Calculated properties

Al1 In2 O6 Sc1 (R3, rhombohedral) was studied in DFT (PBEsol), where its cell volume (hexagonal axes, Z = 3) equals 339.4 Å³.
Within DFT (r2SCAN), Bi2 Mn1 Y6 (P-62m, hexagonal) is found to have a unit-cell volume of 263.2 Å³, a number of formula units Z of 1 and a volume per atom of 29.24 Å³.
Within PET-OMat-S (machine-learned potential), In2Al5P3Sb4 (R3m) is found to have a unit cell volume (hexagonal axes, Z = 3) of 1158 Å³.
Within DFT (r2SCAN), AgCuTlInS4 (I-4) is found to have a unit cell volume (16 atoms) of 373.8 Å³.
Within SevenNet-l3i5 (machine-learned potential), ordered Hf0.5Zr0.5SnO4 (P-1, triclinic) is found to have a cell volume (12 atoms) of 154.0 Å³ and a volume per atom of 12.83 Å³.
Within r2SCAN0, CsOs2O6 (Fd-3m) is found to have a unit cell volume (Z = 8) of 1030 Å³.
Within r2SCAN+SOC, Ti2ZrC3 (Immm) is found to have a cell volume V (Z = 2) of 134.0 Å³ and a volume per atom of 11.17 Å³.
O6 Po1 Sr2 Zn1 (C2/m, monoclinic) was studied in DFT (r2SCAN), where its cell volume (Z = 2) equals 268.0 Å³.